Calculated properties

Y3Pt7Au2 [R-3m] by r2SCAN → Fermi-level density of states g(EF) in the presence of SOC 0.58 per eV per atom
Ba3Au2Zn2As4 [P-3m1] by r2SCAN (remark: without LO-TO splitting) → maximum zone-center phonon frequency (no LO-TO splitting) 201 1/cm
Ta2Nb [P-3m1] by r2SCAN → shortest Ta–Nb bond length 2.84 Å
Ti3SnO7 [P2_1/m] by HSE06 → calculated band gap 2.53 eV
(H3O)TcO4 [P1] by r2SCAN+rVV10 → shortest O–H bond length 1.01 Å, shortest Tc–O bond length 1.68 Å
Y2NiRh3Ge4 [P-4m2] by r2SCAN → principal component of the electric field gradient at the yttrium site -2.43 ×10²¹ V/m², Y quadrupolar asymmetry parameter ηQ 0.25, principal component of the electric field gradient at the nickel site -3.22 ×10²¹ V/m², Ni quadrupolar asymmetry parameter ηQ 0.00, Ni quadrupolar coupling constant CQ (absolute value) 12.6 MHz, highest NQR transition frequency for Ni 6.31 MHz
YIrCuSi2 [I-4m2] by r2SCAN → reflectivity (450 nm) 41 %, reflectivity (550 nm) 47 %, reflectivity (633 nm) 52 %, reflectivity (650 nm) 54 %
Ti20Ge9Sb3 [Pm] by r2SCAN → shortest Ti–Ge bond length 2.54 Å, closest Ti–Ti contact distance 2.56 Å, shortest Ti–Sb bond length 2.66 Å
HfTiS4 [P2/m] by r2SCAN + spin-orbit coupling (remark: The undoped crystal's own electrons and holes change the coefficient by 10 μV/K or more up to 10¹⁹ per cm³ at 600 K and up to 10¹⁹ at 900 K, and the second set's often at heavier doping and lower temperature too. Those values hang on the gap, and on giving electrons and holes the same relaxation time. r2SCAN usually makes a gap too narrow. HSE06 gives these bands a gap of 1.08 eV) → S (undoped, 300 K) 92 μV K⁻¹, S (undoped, 600 K) 83 μV K⁻¹, S (undoped, 900 K) 81 μV K⁻¹
Ca6Bi2AsP [P2_1/c], C-on-P substitution by r2SCAN+rVV10 with HSE06 band edges (remark: further charges may be stable) → charge-state transition level (1-/0) referenced to the VBM 0.62 eV, charge-state transition level (1-/0) under the CBM 0.75 eV
BaSr2Au4 [Immm] by r2SCAN → Bader partial charge averaged over Ba sites 1.37 e, Bader partial charge averaged over Sr sites 1.38 e, Bader partial charge averaged over Au sites -1.03 e
ScRhAs [P-62m] by r2SCAN → Re(ε) at 633 nm 8.5, imaginary relative permittivity (2nk) at 633 nm 14